Formula; Symmetry; Method; ħω_p (intraband, unscreened) [eV]; Minimum unscreened plasma energy over polarizations [eV]; Lowest plasmon excitation energy [eV]; Solar-weighted absorptance of an optically thick sample [%]; Luminous transmittance of a 10 nm thick film [%]; Hyperbolic window width [eV]
Sr2Pd3InAs4; P-4m2; r²SCAN; 3.16; 2.23; 13.41; 49; 43; 0.00
SmSbTe; P4/nmm, tetragonal; r²SCAN+rVV10; 4.23; 1.06; 16.08; 52; 52; 0.49